Calculated properties

Crystal	Space group	Method	CIELAB lightness	CIELAB a* (+ red, − green)	CIELAB b* (+ yellow, − blue)	C*ab
Ga2Sn3	R-3c	r²SCAN	93	1	-1	1
Fe3Pt	Pmmm	r²SCAN	81	-1	2	2
Mg6YZr	P-6m2	r²SCAN	81	0.00	2	2
Ca2Ge3Pt	Fmmm	r²SCAN	72	-7	0.00	7
HfPdPt2	P4/mmm	r²SCAN	82	2	-1	2
IrPt7Rh4	P-3m1	r²SCAN	92	-1	3	3
Ag2Sb3Sr3	Cmcm	r2SCAN+rVV10	67	3	-9	9
BaPt2AlSn	P21/m	r²SCAN	80	-3	12	13
Y2RuPd	P4/mmm	r²SCAN	75	-2	2	3
Ni8RhS8	Fm-3m	r²SCAN	80	-4	5	6
Au4BaBi2Ca	R-3m	r2SCAN+rVV10	80	5	11	12
Al3Co3Si4	Im-3m	r²SCAN	72	4	4	6
AgHf2NTi	P4/mmm	r²SCAN	76	1	0.00	1
Ca6FGa2N	Fm-3m	r²SCAN	61	6	-14	15
Au2IrZn3	Cmmm	r²SCAN	81	1	9	9
SSc2Sn	R3m	r²SCAN	79	-3	8	9
HfPdAg	Cmcm	r²SCAN	72	-2	0.00	2
Ca4ScGa5	P4/mmm	r²SCAN	81	-1	5	5
Al2Ir2PdZnZr3	Amm2	r²SCAN	80	-2	3	4
Ca2IrSr	Pnma	r²SCAN	75	2	1	2
L12 Rh3Th	-	r²SCAN	85	-10	50	51
Ni7Y2Zn3	P2/m	r²SCAN	83	-2	5	5
Rh6SnTa	P4/mmm	r²SCAN	83	-3	-1	3
AsS2Sc6Se3	C2/m	r²SCAN	58	23	15	28